Co3TiO8 in P21/c, double counting: fixed, bands: r2scan, kelvin: 600
functional: r2SCAN+DMFT at 600 K with a fixed double counting, paramagnetic, with an assumed rate for phonons
paramagnetic ρ_DMFT(600 K): 380 uOhm cm